r2SCAN meta-GGA run on Sn₂In₃K₂B₄N₄ (P6̄m2, hexagonal) finished: fractional area of the dominant set of symmetry-equivalent faces on the Wulff polyhedron = 93 %, crystal elongation from the Wulff construction = 1